Calculated properties

Q: What does r2SCAN give for monoclinic Cu$_2$CdSiSe$_3$S [Cm]?
A: The refractive index n for polarisation along θ = 72° from z, φ = 180° from x is 2.786, the n (E ∥ b) is 2.844 and the refractive index n for polarisation along θ = 18° from z, φ = 0° from x is 2.849.

Task: estimate the r²SCAN and r²SCAN+rVV10 result for hexagonal Ba$_4$OBr$_6$ [P6$_3$mc].
Answer: ordinary refractive index 1.818 and refractive index for light polarized along the c axis 1.825

Q: What does r2SCAN give for monoclinic RhSi$_3$P$_3$ [P2$_1$]?
A: The refractive index n for polarisation along θ = 82° from z, φ = 0° from x is 3.825, the n (E ∥ b) is 3.850 and the refractive index n for polarisation along θ = 8° from z, φ = 180° from x is 3.921.

Task: estimate the r²SCAN and r²SCAN+rVV10 result for tetragonal AgInSnSe$_4$ [I$\bar{4}$].
Answer: ordinary refractive index 2.797 and refractive index for light polarized along the c axis 2.817